W2Mo2SeSTe6 [Pm, No. 6] / rev-vdW-DF2 / volume of the unit cell 288.4 Å³ / number of formula units Z 1
Ra2Sr(O2)3 [C2/m, No. 12] / HSE / volume of the unit cell (Z = 2) 300.2 Å³
Mo3Mn4P4 [Amm2, No. 38] / r²SCAN / volume of the unit cell (22 atoms) 304.9 Å³
CaNiCu [Cm] / r²SCAN / volume of the unit cell (Z = 4) 218.8 Å³
TiTaMnNi [F-43m, No. 216] / MACE-MPA-0 (machine-learned potential) / volume of the unit cell (16 atoms) 221.2 Å³
Ti3Rh [Cmcm, No. 63] / GGA-PBEsol / volume of the unit cell (16 atoms) 242.8 Å³
Zr2ZnN [P6_3/mmc, No. 194] / r²SCAN / volume of the unit cell (Z = 2) 130.3 Å³
Sc6AsP2Sb3 [C2/m, No. 12] / MACE-MPA-0 (machine-learned potential) / volume of the unit cell (24 atoms) 533.4 Å³
Fr2TlInCl6 [Fm-3m, No. 225] / PET-MAD-S 1.6+D3(BJ) (machine-learned potential) / volume of the unit cell 1329 Å³ / number of formula units Z 4
KBaB5O9 [P2_1/c, No. 14] / MS2 / volume of the unit cell (64 atoms) 799.4 Å³
SnSi2Ge2 [Cm, No. 8] / HSE / volume of the unit cell 475.8 Å³ / number of atoms in the cell 20
HfAl2 [Fd-3m, No. 227] / r²SCAN / volume of the unit cell (24 atoms) 411.6 Å³ / volume per atom 17.15 Å³
In6TeSe3S4 [P1, No. 1] / r²SCAN / volume of the unit cell 345.8 Å³ / number of formula units Z 1
CdPbSeTe [P4/nmm] / GGA-PBEsol / volume of the unit cell 227.5 Å³ / number of atoms in the cell 8
Cu3TaTe4 [P-43m] / GGA-PBE / volume of the unit cell 217.3 Å³ / number of formula units Z 1
Ba2Ag4BiAs3 [P-4m2, No. 115] / PET-MAD-S 1.6 (machine-learned potential) / volume of the unit cell (Z = 1) 248.8 Å³ / volume per atom 24.88 Å³
BaSrZrTiO6 [Pmm2, No. 25] / LDA / volume of the unit cell 131.1 Å³ / number of formula units Z 1 / volume per atom 13.11 Å³
ScV2 [P6/mmm] / CHGNet 0.3.0 (machine-learned potential) / volume of the unit cell (Z = 1) 50.95 Å³
Ga3AlP3As [R3m, No. 160] / r²SCAN / volume of the unit cell (hexagonal axes, 24 atoms) 501.8 Å³
NaBaSn2 [Pnma] / r²SCAN+rVV10 / volume of the unit cell (Z = 4) 546.7 Å³
Co2InGe2 [P-3m1] / PET-OMat-S (machine-learned potential) / volume of the unit cell 78.11 Å³ / number of formula units Z 1
TiSi3O8 [P3m1, No. 156] / SevenNet-0 (machine-learned potential) / volume of the unit cell 228.1 Å³ / number of atoms in the cell 12
InGa3AsSb3 [R3m, No. 160] / HSE / volume of the unit cell (hexagonal axes, 24 atoms) 694.3 Å³
Sc6ZnAl5 [Cmmm, No. 65] / MACE-MPA-0 (machine-learned potential) / volume of the unit cell (Z = 2) 465.3 Å³
ZrTi4N5 [I4/m, No. 87] / GFN1-xTB (tight binding) / volume of the unit cell 186.5 Å³ / number of formula units Z 2
Sn2SiO4 [P2, No. 3] / r²SCAN+rVV10 / volume of the unit cell (Z = 4) 475.2 Å³
cubic Laves phase PrPt2 / GGA-PBE / volume of the unit cell 481.4 Å³ / number of atoms in the cell 24 / volume per atom 20.06 Å³
SnSiO4 [P21] / GGA-PBEsol / volume of the unit cell 176.3 Å³ / number of formula units Z 2
Al2AsSb [R3m, No. 160] / GGA-PBEsol / volume of the unit cell (hexagonal axes, 12 atoms) 312.6 Å³
PbSn3Se8 [Cmmm, No. 65] / GGA-PBEsol / volume of the unit cell 676.1 Å³ / number of formula units Z 2
HgZn3S4 [P-4m2] / GGA-PBEsol / volume of the unit cell 165.2 Å³ / number of formula units Z 1
Th2AsON [P2/m, No. 10] / HSE / volume of the unit cell (Z = 2) 197.2 Å³